Simulation summary

CoMnTe₂ (#115) by r²SCAN+rVV10 => unsigned quadrupole coupling constant (QCC) of Mn 8.24 MHz, highest ν_NQR(Mn) 2.44 MHz, tellurium electric field gradient (V_zz) 10.2 ×10²¹ V/m², Te-site field-gradient asymmetry parameter 0.02
CaAlSiH (P3m1), (10-10) surface, ending in AlH over Si, from the bulk band edges by r²SCAN => surface EA 4.80 eV